Computed values

## ordered GaTe0.75Se0.25 (space group P3m1)
LDA results
lowest optical phonon frequency at Γ (imaginary shown as negative): 19.04 1/cm

## BaYCuS3 (space group Cmcm)
r2SCAN results
Ba 5p PDOS per atom integrated over occupied states: 6.0
centre of gravity of the occupied Ba 5p states with respect to the top of the valence band: -12.84 eV
Y 4d PDOS per atom integrated over occupied states: 1.9
Cu 3d PDOS per atom integrated over occupied states: 9.7
centre of gravity of the occupied Cu 3d states with respect to the top of the valence band: -1.75 eV
S 3p PDOS per atom integrated over occupied states: 5.0

## SrThAs2 (space group I41/amd), temperature: 300, grain: 50
Boltzmann equation in PET-OMat, on a structure that the potential relaxed and DFT didn't results
κ_l,avg (grain size 50 nm, 300 K, MLIP-BTE): 3.50 W m-1 K-1

## Sc5Si3 (space group P63/mcm), Si 2p XPS peak, reference: silicon, in space group 227
r2SCAN results
core-level binding energy referenced to the Fermi level: 97.85 eV
core-level shift: -0.94 eV
initial-state contribution to the core-level shift: -0.56 eV
final-state screening contribution to the chemical shift: -0.38 eV

## LiAgCuCl4 (space group Imma)
r2SCAN results
net spin moment: 0.00 μ_B/atom

## CaYbAsBr (space group R3m)
r2SCAN+rVV10 results
interband contribution to ε_2 at 3 eV: 4.9
interband contribution to ε_2 at 5 eV: 5.3

## TaGa3 (space group I4/mmm)
r2SCAN + spin-orbit coupling results
remark: The undoped crystal's own electrons and holes change the coefficient by 10 μV/K or more up to 10²¹ per cm³ at 300 K, up to 10²¹ at 600 K and up to 10²¹ at 900 K, and the second set's often at heavier doping and lower temperature too. Those values, of which some even have their sign reversed, hang on the overlap, and on giving electrons and holes the same relaxation time. HSE06 gives these bands no gap
a-axis Seebeck coefficient α_a (undoped, T = 300 K): -5 μV K⁻¹
a-axis Seebeck coefficient α_a (undoped, T = 600 K): -13 μV K⁻¹
a-axis Seebeck coefficient α_a (undoped, T = 900 K): -23 μV K⁻¹
Seebeck tensor component S_cc at 300 K without doping: -47 μV K⁻¹
Seebeck tensor component S_cc at 600 K without doping: -55 μV K⁻¹
Seebeck tensor component S_cc at 900 K without doping: -49 μV K⁻¹

## Pt2Si3 (space group P63/mmc)
r2SCAN results
median-to-maximum ratio of the plasma frequencies along the three principal axes: 1
flat-surface solar absorptance: 43 %
luminous transmittance in daylight (10 nm film): 35 %
quasi-static Q_LSPR (−ε_1/ε_2) at 633 nm: 0.03
R at 633 nm: 46 %
633 nm reflectivity contrast between light polarizations: 2 points

## TiV2O4 (space group Imma)
r2SCAN+U results
largest atom-resolved magnetic moment: 2.14 Bohr magnetons
spontaneous magnetization: 0.00 T
energy by which FM order is favored over the best competing order: -179 meV per magnetic atom

## amorphous La0.51Al0.34Zr0.15O1.22N0.23
r2SCAN+rVV10 results
remark: a learned potential made the glass
specific heat capacity in the harmonic approximation at 100 K: 0.180 J g⁻¹ K⁻¹
specific heat capacity in the harmonic approximation at 150 K: 0.263 J g⁻¹ K⁻¹
specific heat capacity in the harmonic approximation at 200 K: 0.325 J g⁻¹ K⁻¹
specific heat capacity in the harmonic approximation at 250 K: 0.371 J g⁻¹ K⁻¹
specific heat capacity in the harmonic approximation at 300 K: 0.404 J g⁻¹ K⁻¹
specific heat capacity in the harmonic approximation at 400 K: 0.448 J g⁻¹ K⁻¹

## LaNi4Ru (space group Cmmm), (201) surface plane
r2SCAN results
WF: 3.69 eV

## TaFe3 (space group Fm-3m)
r2SCAN + spin-orbit coupling results
m_L(Ta) with spins along the a direction: -0.020 Bohr magnetons